DFT results

AgGdO$_2$ (P6$_3$/mmc, hexagonal); r2SCAN; unit cell volume (8 atoms): 137.8 Å³
IrLuGe (Pnma, orthorhombic); r2SCAN; unit-cell volume (Z = 4): 213.2 Å³
NaLaBaS$_3$ (Cmcm, orthorhombic); PBE0; volume of the conventional unit cell (Z = 4): 657.0 Å³
Fr$_3$TeS (P-6, hexagonal); r2SCAN; unit-cell volume: 495.2 Å³; number of formula units Z: 2
Zn$_2$Mg$_3$ (P-3m1, trigonal); PBEsol; cell volume V: 97.49 Å³; number of formula units Z: 1
Ba$_6$SeS$_4$ (C2/m, monoclinic); PET-OMAD-S (machine-learned potential); volume of the conventional unit cell (22 atoms): 771.2 Å³; volume per atom: 35.06 Å³
Zn$_3$Hg$_2$CdO$_6$ (Cm, monoclinic); SevenNet-l3i5+D3(BJ) (machine-learned potential); volume of the unit cell (24 atoms): 348.7 Å³
Ru$_6$BSi$_2$ (P-62m, hexagonal); HSE06; unit cell volume (9 atoms): 109.1 Å³